DFT results

[r2SCAN with independent particles and G0W0's gap, at 230 nm] ZrO(O2) (P21/m): birefringence at 230 nm (if below the direct band gap) = 0.251, refractive index at 230 nm (for photon energies below the direct gap) = 2.12
[LDA] CdGeP2 (cadmium germanium phosphide) (Cm): near-Fermi-level density of states (DOS, window half-width ≈ 0.4 eV) = 0.261 states/eV per atom
[r²SCAN] Mg2BaGeSi (I4mm): mean ε2 over 800–2500 nm (interband only, no Drude term) = 12
[r²SCAN] HgMg2S3 (Fdd2): average self-force constant of Mg = 111 N/m, average self-force constant of Hg = 70 N/m, average self-force constant of S = 123 N/m